Simulation summary

crystal; space group; system; theory; remark; result
ScTiSbO6; P-31c; Zr-for-Sc substitution, in the growth that favours it most; r²SCAN with HSE06 band edges; -; "formation energy at the VBM for charge state +1 -2.89 eV; formation energy at the VBM for charge state -1 5.11 eV"
monoclinic zirconia; -; Ag-for-Zr substitution, in the growth that favours it most; r²SCAN with HSE06 band edges; -; "formation energy at the VBM for charge state -1 5.34 eV; formation energy at the VBM for charge state -2 7.60 eV; formation energy at the VBM for charge state -3 10.54 eV"
Ba2Ga6O11; Pnnm; interstitial O, in the growth that favours it most; r²SCAN with HSE06 band edges; further charges may be stable; "formation energy at the VBM for charge state 0 2.04 eV; formation energy at the VBM for charge state -1 4.85 eV; formation energy at the VBM for charge state -2 7.25 eV"
orthorhombic zinc monoarsenide; -; Te-for-As substitution, in the growth that favours it most; r²SCAN with HSE06 band edges; further charges may be stable; "formation energy at the VBM for charge state +1 0.72 eV; formation energy at the VBM for charge state -1 2.32 eV"
YGG (yttrium gallium garnet); -; interstitial O, in the growth that favours it most; r²SCAN with HSE06 band edges; further charges may be stable; "formation energy at the VBM for charge state +2 1.64 eV; formation energy at the VBM for charge state +1 1.93 eV; formation energy at the VBM for charge state 0 3.14 eV; formation energy at the VBM for charge state -1 6.60 eV; formation energy at the VBM for charge state -2 9.94 eV"
Y3BiO3; C2/m; Zr-for-Y substitution, site 4i at 0.13 0 0.9, in the growth that favours it most; r²SCAN with HSE06 band edges; further charges may be stable; "formation energy at the VBM for charge state +1 0.77 eV; formation energy at the VBM for charge state 0 0.90 eV; formation energy at the VBM for charge state -1 1.09 eV; formation energy at the VBM for charge state -2 1.46 eV; formation energy at the VBM for charge state -3 1.81 eV"
K2Zn(H2P2O7)2·2H2O; P-1; Li-for-Zn substitution, in the growth that favours it most; r²SCAN with HSE06 band edges; -; "formation energy at the VBM for charge state +1 1.43 eV; formation energy at the VBM for charge state 0 1.68 eV; formation energy at the VBM for charge state -1 3.90 eV"
Ag2Ga2TeSe3; C2; Sr-for-Ag substitution, in the growth that favours it most; r²SCAN+rVV10 with HSE06 band edges; -; "formation energy at the VBM for charge state +1 0.71 eV; formation energy at the VBM for charge state 0 2.06 eV"
ordered Ge0.25Si0.75O2; P3221; Ge on the Si site, site 6c at 0.23 0.5 0.68, in the growth that favours it most; r²SCAN with HSE06 band edges; further charges may be stable; formation energy at the VBM for charge state 0 0.40 eV
tetragonal scheelite bismuth vanadate; -; interstitial vanadium, in the growth that favours it most; r²SCAN with HSE06 band edges; further charges may be stable; "formation energy at the VBM for charge state +5 -7.58 eV; formation energy at the VBM for charge state +4 -6.16 eV; formation energy at the VBM for charge state +3 -4.79 eV; formation energy at the VBM for charge state +2 -2.67 eV; formation energy at the VBM for charge state 0 2.39 eV"
Y3Au3Sb4; I-43d; Te-for-Sb substitution, in the growth that favours it most; r²SCAN with HSE06 band edges; further charges may be stable; "formation energy at the VBM for charge state +1 0.12 eV; formation energy at the VBM for charge state 0 1.08 eV"
BaSr2AlO4F; I4/mcm; vacant Al site, in the growth that favours it most; r²SCAN with HSE06 band edges; -; "formation energy at the VBM for charge state +3 0.91 eV; formation energy at the VBM for charge state +2 1.31 eV; formation energy at the VBM for charge state +1 2.36 eV; formation energy at the VBM for charge state 0 3.73 eV; formation energy at the VBM for charge state -1 5.40 eV; formation energy at the VBM for charge state -2 7.12 eV"